Computed values

## La2SbTe (R-3m)
r2SCAN+rVV10 results
E_f: -1.73 eV atom⁻¹

## PmPuBr5 (P2_1/m)
r2SCAN+rVV10 results
E_f: -2.02 eV atom⁻¹

## ordered Mo0.25W0.75 (P4/mmm)
HSE06 results
E_f: 0.00 eV atom⁻¹

## SiO2 (I-43m)
r2SCAN results
E_f: -3.01 eV atom⁻¹
experiment: SiO2 (phase not stated): formation enthalpy = -911 kJ/mol, or -3.15 eV/atom (298 K, crystalline)

## Y3Ir3Zn (Cmcm)
r2SCAN results
E_f: -0.84 eV atom⁻¹

## Tl3CuNb2Se12 (P2_1/c)
rev-vdW-DF2 results
E_f: -0.45 eV atom⁻¹

## Ga2Se5 (I4/m)
PBEsol results
E_f: -0.39 eV atom⁻¹

## Sr5La19Bi3S29 (P1)
r2SCAN results
E_f: -2.35 eV atom⁻¹

## BeAl2SnP4 (I-4)
r2SCAN+rVV10 results
E_f: -0.51 eV atom⁻¹

## HfMn2Pt9 (P-3m1)
r2SCAN results
E_f: -0.73 eV atom⁻¹

## Ba11(CN2)2N6 (P4_2/mnm)
r2SCAN results
E_f: -0.71 eV atom⁻¹

## Ti3VN4 (R-3m)
r2SCAN results
E_f: -1.78 eV atom⁻¹

## CsZnSbBr4Cl2 (C2)
PET-OMat-S (machine-learned potential) results
E_f: -1.21 eV atom⁻¹

## Mg5AuIn4 (P4/mmm)
r2SCAN results
E_f: -0.23 eV atom⁻¹

## Nb3CuN (Pm-3m)
PBEsol results
E_f: -0.44 eV atom⁻¹

## Ca2Rh3Cu (R-3m)
vdW-DF-cx results
remark: doubtful: it includes the strain energy of another functional's geometry
E_f: -0.35 eV atom⁻¹

## Na2AgAcCl6 (R3)
r2SCAN+rVV10 results
E_f: -2.08 eV atom⁻¹

## MoGaAs (P4/nmm)
HSE06 results
remark: doubtful: it includes the strain energy of another functional's geometry
E_f: -0.31 eV atom⁻¹

## La5Si2Sb (I4/mcm)
r2SCAN results
E_f: -0.85 eV atom⁻¹

## ordered Ta0.5Nb0.5SeS (Pm), superlattice, 2/2 stacking
HSE06+D3(BJ) results
remark: doubtful: this method may have relaxed the cell to another structure than the given one
E_f: -1.08 eV atom⁻¹

## GaAsS3Se (P1)
SevenNet-l3i5 (machine-learned potential) results
E_f: -0.24 eV atom⁻¹

## CuAu-type CuInSe2
PBEsol+D3(BJ) results
E_f: -0.33 eV atom⁻¹
experiment: CuInSe2 (I-42d): formation enthalpy = -200 kJ/mol, or -0.52 eV/atom

## ordered CuIn0.5Al0.5STe0.5Se0.5 (P1), superlattice, 3/3 stacking
PET-MAD-S 1.6 (machine-learned potential) results
E_f: -0.65 eV atom⁻¹

## zinc-blende ZnSe
rVV10 results
E_f: -0.68 eV atom⁻¹
experiment: formation enthalpy = -163.2 kJ/mol (298 K)